Computed values

crystal  symmetry  theory  remark  total magnetic moment [μB per formula unit]
TiZr5N6  P63/mcm  r²SCAN  -  0.00
TcB3O8  P212121  r²SCAN+rVV10  -  0.00
Co2PbBaO6  P312  r²SCAN+U  -  0.00
NiMo6Se8  R-3  PBEsol  -  0.26
Ba6Y2Al4O15  P2/c  r²SCAN  -  0.00
CrIr  P63/mmc  r²SCAN  -  0.00
Ba4AgPbP  P4/mmm  r²SCAN  -  0.33
CoZr2As2  P63/mmc  optB88-vdW+SOC  other calculations of this phase find no net moment  0.56
TiPdCuAu  I-4m2  revTPSS  -  0.5
chalcopyrite ZnGeSb2  -  r²SCAN  -  0.00
SnTl2Sb2Te6  P-3  r²SCAN+rVV10  -  0.00
Cu2MgSr6  Immm  r²SCAN  -  0.42
TcMnSi14N32  P-1  r²SCAN  -  0.00
VOCl  Pmmn  HSE06+D3(BJ)  other calculations of this phase find no net moment  2.00
KSnO5As  Pna21  r²SCAN  -  0.00
VNiSb  F-43m  r²SCAN  -  2.00